First-principles data

Calculations on ZnTlInO4 (R3m, rhombohedral) with rVV10+U yield a volume of the conventional unit cell (hexagonal axes, 21 atoms) of 295.1 Å³ and a volume per atom of 14.05 Å³.

With r2SCAN+rVV10, we obtain for BaBe2Cl6 (C2/c, monoclinic) a cell volume of 909.0 Å³ and a number of atoms in the cell of 36.

With DFT (PBEsol), we obtain for HgMg3Se3Te (P3m1, trigonal) a cell volume of 226.1 Å³ and a number of formula units Z of 1.

Calculations on Ba4Sc2Hf2O11 (C2, monoclinic) with DFT (r2SCAN) yield a cell volume of 1171 Å³ and a number of atoms in the cell of 76.